First-principles data

Q: What does r2SCAN meta-GGA give for K2PtSiS4 [I4/mcm, #140]?
A: The magnetic moment per formula unit is 0.00 μB.

Task: estimate the HSEsol result for ZnBe2O3 [I-4m2, #119].
Answer: net magnetic moment 0.00 μB per formula unit

Q: What does r2SCAN meta-GGA give for Ba3LaBC25F5 [P1, #1]?
A: The magnetic moment is 0.00 μB/formula unit.

Task: estimate the r²SCAN+U result for KAgCrO4 [P-3m1, #164].
Answer: magnetic moment 0.00 μB per formula unit

Task: estimate the r2SCAN meta-GGA result for Cu2MnSiS4 [I-42m, #121].
Answer: magnetic moment 0.00 μB per formula unit

Q: What does OFR2 give for CoNi3Cu4 [P4mm, #99] (remark: another spin order may be lower)?
A: The total magnetic moment per formula unit is 3.24 μB.

Q: What does DFT-LDA give for LuNi5 [P6/mmm]?
A: The total spin moment is 0.00 μB/formula unit.

Task: estimate the HSE06 hybrid DFT result for GdIr [P6_3/mmc, #194] (remark: another spin order may be lower).
Answer: magnetic moment per formula unit 7.19 μB

Q: What does r2SCAN meta-GGA give for Lu5IrPb4 [P4/mcc, #124]?
A: The M_tot is 0.00 μB per formula unit.

Task: estimate the r2SCAN meta-GGA result for LiMnNbO4 [P4_322, #95] (remark: not the ground state).
Answer: total spin moment per formula unit 5.00 μB

Q: What does r2SCAN meta-GGA give for MnNi5 [P-6m2, #187] (remark: another spin order may be lower)?
A: The magnetic moment per formula unit is 7.16 μB.

Task: estimate the PBE+U result for Ba2YMn4O8 [Cmmm, #65] (remark: another spin order may be lower).
Answer: net moment 18.36 μB/formula unit

Q: What does r²SCAN+U give for ferrous sulfate [P4_2/mmc, #131]?
A: The total spin moment per formula unit is 0.00 μB.

Q: What does HSE06 hybrid DFT give for La2FePdO6 [R-3, #148] (remark: not the ground state)?
A: The magnetic moment is 4.0 μB per formula unit.

Q: What does GGA-PBEsol give for Ti5MnIr6 [P2/m, #10] (remark: not the ground state)?
A: The net magnetic moment is 3.39 μB per formula unit.

Q: What does r2SCAN meta-GGA give for stishovite-type beryllium fluoride?
A: The M_tot is 0.00 μB per formula unit.

Q: What does r2SCAN meta-GGA give for Mo3Os2C [P4_132, #213]?
A: The total magnetic moment per formula unit is 0.00 μB.

Q: What does r2SCAN meta-GGA give for Ca2Ni3O8 [C2/m]?
A: The net magnetic moment is 0.00 μB per formula unit.

Task: estimate the PBE0 result for Na3CrBr6 [P-31c] (remark: another spin order may be lower).
Answer: magnetic moment 3.0 μB/formula unit

Q: What does r²SCAN+U give for Ba2CrF6 [I4/mmm, #139] (remark: the magnetic order is undecided)?
A: The total magnetic moment per formula unit is 4.00 μB.

Q: What does r²SCAN+U give for Mn2WF7 [C2, #5]?
A: The magnetic moment is 0.00 μB per formula unit.

Q: What does r2SCAN meta-GGA give for RaMn2P2 [I4/mmm, #139]?
A: The total magnetic moment per formula unit is 0.00 μB.

Task: estimate the r2SCAN meta-GGA result for rubidium carbodiimide [C2/m, #12].
Answer: total magnetic moment 0.00 μB/formula unit

Q: What does GGA-PBE give for SrLaTe2 [P4/nmm, #129]?
A: The net moment per formula unit is 0.00 μB.